DFT results

Y$_3$Ru$_4$Al$_{12}$ in #194
functional: DFT-r2SCAN
bulk modulus B: 131 GPa

TiNi12 in I4/mmm
functional: DFT-r2SCAN
bulk modulus B: 205 GPa

La$_2$RhAuC in #123
functional: DFT-HSE06
bulk modulus B: 101 GPa

Hf$_4$NiAl in #97
functional: PET-OMat-S (machine-learned potential)
bulk modulus B: 109 GPa

SrMg$_6$Ag$_4$ in #187
functional: DFT-r2SCAN
bulk modulus B: 50 GPa

La$_3$Pd$_3$Zn$_8$ in #71
functional: DFT-r2SCAN
bulk modulus B: 81 GPa

ZnAs$_2$ in #98
functional: DFT-r2SCAN
bulk modulus B: 54 GPa
measured: ZnAs2 (P21/c): bulk modulus = 56 GPa

PbThTe$_3$ in #70
functional: DFT-r2SCAN
bulk modulus B: 19 GPa

Lu$_2$ZnTiO$_6$ in #148
functional: DFT-HSE06
bulk modulus B: 135 GPa

GeIrS in #14
functional: DFT-r2SCAN
bulk modulus B: 157 GPa

Na$_2$MgCl$_2$Br$_2$ in #65
functional: DFT-PBEsol
bulk modulus B: 18 GPa

SnSi29N40 in Pm
functional: DFT-r2SCAN
bulk modulus B: 248 GPa

Sr2Sn in Pnma
functional: DFT-r2SCAN
bulk modulus B: 27 GPa

gray As in #166
functional: MS2, Reuss's bound, as under hydrostatic pressure
bulk modulus B: 40 GPa
measured: bulk modulus = 63.1 GPa (298 K)

Mg$_6$CuIn$_2$ in #189
functional: DFT-r2SCAN
bulk modulus B: 49 GPa

MgHf2Sn in P4/mmm
functional: PET-MAD-S 1.6 (machine-learned potential)
bulk modulus B: 91 GPa

Cu5Si in P-62m
functional: r²SCAN+rVV10
bulk modulus B: 173 GPa

Li$_2$Mn$_2$GeO$_5$ in #44
functional: DFT-r2SCAN
bulk modulus B: 81 GPa

ordered Ge$_{0.125}$Si$_{0.875}$ in #38
functional: DFT-PBEsol
bulk modulus B: 91 GPa

antiferroelectric KCN
functional: MS2
bulk modulus B: 16 GPa
measured: KCN (NaCl type, Fm-3m): bulk modulus = 14.3 GPa

ScNbRu$_2$ in #225
functional: r²SCAN+rVV10
bulk modulus B: 213 GPa

Ag$_2$Pd$_2$Al$_3$ in #44
functional: DFT-PBEsol
bulk modulus B: 131 GPa

rock-salt TiN in Fm-3m
functional: HSEsol
bulk modulus B: 331 GPa
measured: bulk modulus = 277 GPa

KNaAl$_2$Te$_4$ in #124
functional: r²SCAN+rVV10
bulk modulus B: 25 GPa